Compound & Symmetry & Method & Remark & Magnetic moment per formula unit [μB] \\
\hline
orthorhombic Sr2CaICl5 & Pca2_1 & r²SCAN+rVV10 & - & 0.00 \\
trigonal Sc2Mg14N3 & P-3m1 & PBEsol & - & 0.00 \\
trigonal Sc2C & P-3m1 & r²SCAN & - & 0.00 \\
tetragonal CsCeTe4 & P4/nbm & r²SCAN+rVV10 & - & 1.00 \\
orthorhombic Fe2PdPtNi4B4 & Amm2 & optB88-vdW & another spin order may be lower & 3.95 \\
orthorhombic Hf2VAu & Imm2 & r²SCAN & the magnetic order is undecided & 0.54 \\
FeHfF6 & R-3m & r²SCAN+rVV10 & another spin order may be lower & 4.0 \\
MnP-type CrAs & - & RPBE & other calculations of this phase find no net moment & 2.48 \\
Pb6CdTe7 & R-3 & r²SCAN+rVV10 & - & 0.00 \\
tetragonal VI3 & P4_2/m & r²SCAN+U+rVV10 & the magnetic order is undecided & 2.0 \\
cubic GdN & Fm-3m & r²SCAN+rVV10 & - & 7.0 \\
trigonal Ba2PtH & P-3m1 & r²SCAN+rVV10 & - & 0.00 \\
monoclinic Tl2ZnI4 & P2_1 & r²SCAN & - & 0.00 \\
rhombohedral Re6Co6Si & R-3m & r²SCAN & - & 0.00 \\
CuMgAuO2 & P4/mmm & r²SCAN & - & 0.00 \\
SrLaNiCoO6 & I-4 & r²SCAN & the magnetic order is undecided & 0.00 \\